compound; space group; case; functional; remark; result
Ba₂Cu₂ThS₅(0 0 1) surface; C2/m; terminated by a half-occupied layer of S, with BaS beneath; r²SCAN; -; "position of filled surface states above the valence band edge 0.26 eV; isotropic part of the surface stress tensor (positive for tension) 0.3 N/m"
two-layer pseudowollastonite (CaSiO₃); C2/c; (1 0 1̄) surface, O-terminated, with Ca beneath; r²SCAN; -; "position of filled surface states above the valence band edge 0.66 eV; isotropic part of the surface stress tensor (positive for tension) 0.0 N/m"
BaBi₂O₆(101̄1) surface; P3̄1m; O-terminated, with O and Bi beneath; r²SCAN; -; "position of filled surface states above the valence band edge 0.50 eV; isotropic part of the surface stress tensor (positive for tension) 0.7 N/m"
monoclinic Y2O3; C2/m; (010) surface, ending in Y2O3 over Y2O3; r²SCAN; -; "position of filled surface states above the valence band edge 0.24 eV; energy of the lowest unoccupied surface state below the CBM 0.87 eV; isotropic part of the surface stress tensor (positive for tension) 0.3 N/m"
ErPS; Pnma; (101) surface, ending in Er over Er and S; r²SCAN; 4f levels left out; "position of filled surface states above the valence band edge 0.14 eV; isotropic part of the surface stress tensor (positive for tension) 1.0 N/m"
Cs₂KVF₆(011̄2) surface; R3̄m; terminated by a half-occupied layer of Cs, with F beneath; r2SCAN+U; -; "position of filled surface states above the valence band edge 0.12 eV; isotropic part of the surface stress tensor (positive for tension) 0.3 N/m"
K₂BeF₄(1 0 0) surface; Pnma; terminated by K (out of KF), with F (out of KF), K, 3 F, Be, Be, 3 F, K, KF, KF and K beneath; r²SCAN; -; "position of filled surface states above the valence band edge 0.19 eV; isotropic part of the surface stress tensor (positive for tension) 0.4 N/m"
alpha-SrTa₂O₆(1 0 0) surface; -; terminated by 2 O, with Sr beneath; r²SCAN; -; "position of filled surface states above the valence band edge 0.63 eV; isotropic part of the surface stress tensor (positive for tension) -1.2 N/m"